Simulation summary

diffusion Monte Carlo on cohesion (with LDA's fixed nodes) run on tetragonal NaAlSe2 (I4/mcm) finished: cohesive energy by diffusion Monte Carlo = 3.71 eV per atom
diffusion Monte Carlo on cohesion (with LDA's fixed nodes) run on LiSrAs (Pnma) finished: cohesive energy by diffusion Monte Carlo = 3.22 eV per atom